First-principles data

When Fe4NiGe2 [R-3m] is calculated with r2SCAN, the absorption cross section per unit volume of a small sphere in water from 400 to 700 nm is 17 μm²/μm³ and the absorption cross section per unit volume of a small sphere in water from 700 to 1350 nm is 5.5 μm²/μm³. We ran r2SCAN on ScY$_{3}$Si$_{2}$ [#71] and found that its absorption cross section per unit volume of a small sphere in water from 400 to 700 nm is 18 μm²/μm³ and its absorption cross section per unit volume of a small sphere in water from 700 to 1350 nm is 5.5 μm²/μm³. We ran r2SCAN on SrCa2Pt2 [Cmc21] and found that its absorption cross section per unit volume of a small sphere in water from 400 to 700 nm is 24 μm²/μm³ and its absorption cross section per unit volume of a small sphere in water from 700 to 1350 nm is 8.7 μm²/μm³. When MgY$_{3}$ [#123] is calculated with r2SCAN, the absorption cross section per unit volume of a small sphere in water from 400 to 700 nm is 21 μm²/μm³ and the absorption cross section per unit volume of a small sphere in water from 700 to 1350 nm is 7.3 μm²/μm³. We ran r2SCAN on Al$_{2}$AuTi$_{2}$ [#127] and found that its absorption cross section per unit volume of a small sphere in water from 400 to 700 nm is 14 μm²/μm³ and its absorption cross section per unit volume of a small sphere in water from 700 to 1350 nm is 4.5 μm²/μm³. When Ga$_{4}$Au$_{3}$AgSr$_{2}$ [#115] is calculated with r2SCAN, the absorption cross section per unit volume of a small sphere in water from 400 to 700 nm is 24 μm²/μm³ and the absorption cross section per unit volume of a small sphere in water from 700 to 1350 nm is 4.8 μm²/μm³. When V2WMn3 [P4/mmm] is calculated with r2SCAN, the absorption cross section per unit volume of a small sphere in water from 400 to 700 nm is 10 μm²/μm³ and the absorption cross section per unit volume of a small sphere in water from 700 to 1350 nm is 5.5 μm²/μm³. When Pt$_{2}$PdNi [#123] is calculated with r2SCAN, the absorption cross section per unit volume of a small sphere in water from 400 to 700 nm is 14 μm²/μm³ and the absorption cross section per unit volume of a small sphere in water from 700 to 1350 nm is 2.5 μm²/μm³.